With r2SCAN, we obtain for Hg3SeS2 in Cc a cell volume V (24 atoms) of 651.8 Å³ and a volume per atom of 27.16 Å³.
Calculations on Sc3IrAl3Si2 in P-62m with PBEsol yield a cell volume V (Z = 1) of 150.9 Å³.